Computed values

amorphous N40O20Si40, Ir_Si, mean over sites, Fermi level at the valence band's top, against fcc Ir and Si by r2SCAN meta-GGA (remark: the same calculation in HSE06 failed its lab check in oxides; a learned potential made the glass) -> formation energy for q = +1 6.59 eV, formation energy for q = 0 7.01 eV, formation energy for q = -1 8.55 eV, formation energy for q = -2 11.17 eV